When PdTe(101̄0) grown on orthorhombic BaTiO₃(010) is calculated with r2SCAN+rVV10 (remark: this method failed a lab check: work of separation), the work of separation per unit area is 0.55 J/m2.
When PuBaLiO₃ (P2₁/m) is calculated with r2SCAN, the hole effective mass along b is 4.5 m0.
We ran r2SCAN+U shifted to the HSE06 gap on NiMn3Cr2(PO4)6 (P1) and found that its theoretical offset of the absorption onset above the band gap is 0.13 eV, its photon energy at which the direct absorption coefficient reaches 10 μm⁻¹ is 2.80 eV, its 589 nm absorption coefficient due to k-conserving transitions is 0.80 per μm and its ideal solar cell efficiency for a 0.5 μm thick absorber with direct absorption only is 18.3 %.
We ran Boltzmann equation in the hybrid HSE06 on CsInTeO₃BrCl (P1̄) (temperature: 300) and found that its mean phonon thermal conductivity at 300 K from Boltzmann transport with the HSE06 hybrid functional is 0.48 W/(m·K), its lattice thermal conductivity along the least conductive direction at 300 K (BTE, HSE06) is 0.31 W/(m·K), its ratio of largest to smallest principal lattice thermal conductivity at 300 K from the phonon Boltzmann equation at the HSE06 level is 2.26, its average fractional linewidth Γ/ω at T = 300 K from the HSE06 phonon BTE is 7.12 % and its proportion of lattice thermal conductivity due to interband phonon tunnelling at 300 K (Boltzmann transport, HSE06) is 33.21 %.
We ran r2SCAN on Mg₂YCa₂ (Cmmm) and found that its volume-normalized absorption cross section of a small nanosphere in water (400–700 nm) is 33 μm²/μm³ and its volume-normalized absorption cross section of a small nanosphere in water (700–1350 nm) is 6.9 μm²/μm³.
When Ca4SnSe5 (C2/m) is calculated with r2SCAN+rVV10, the E_form is -1.94 eV per atom.
When a titanium dopant on a lanthanum site in LaCO (C2/m) (1 in 8) is calculated with B3LYP, the theoretical widest gap in the density of states around E_F is 3.206 eV, the net spin magnetization integrated over the cell is 1 μ_B and the largest single-site spin moment (m_max) is 0.062 μ_B.
We ran HSE06 on a ruthenium dopant on a zinc site in Al₂ZnO₄ spinel (Fd3̄m) (1 in 4) and found that its theoretical widest gap in the density of states around E_F is 2.188 eV, its theoretical E_LUMO − E_HOMO is 2.188 eV, its net spin magnetization integrated over the cell is 4 μ_B and its largest single-site spin moment (m_max) is 2.715 μ_B.
When holes in HgC₄N₂H₄Cl₂ (C2/m) is calculated with r2SCAN with spin–orbit coupling, the maximum PF/τ at 300 K is 13 ×10¹⁰ W/(m K² s), the maximum PF/τ at 600 K is 35 ×10¹⁰ W/(m K² s) and the maximum PF/τ at 900 K is 48 ×10¹⁰ W/(m K² s).
We ran r2SCAN+rVV10 and r2SCAN on α-ZrNI (Pmmn) and found that its wavenumber of the most intense infrared band is 412 cm^-1, its highest infrared intensity among the vibrational modes is 2340 km/mol, its summed IR intensity ΣI_IR is 4658 km/mol and its frequency of the highest polar LO mode is 670 cm^-1.
We ran r2SCAN on AuCu₃Sc₄ (Pmmm) and found that its wavelength of the reflectance dip is 480 nm and its reflectivity at the dip is 27 %.
When the (110) surface of HfNb2Mo8 (C2/m) (9.3 Å film) is calculated with HSE06, the work function φ is 3.64 eV.